Formula & Symmetry & Method & Result \\
\hline
K2SrZn3F12 & #166 & DFT-r2SCAN & volume of the conventional unit cell (hexagonal axes) 782.5 Å³; number of formula units Z 3 \\
bcc Nb & - & DFT-PBE & unit-cell volume 36.15 Å³; number of atoms in the cell 2; volume per atom 18.08 Å³ \\
Li2MgPb & #194 & DFT-r2SCAN & conventional cell volume 181.7 Å³; number of formula units Z 2; volume per atom 22.71 Å³ \\
LiLaV2O7 & I-4m2 & PET-OMat-S (machine-learned potential) & unit cell volume 269.0 Å³; number of atoms in the cell 22 \\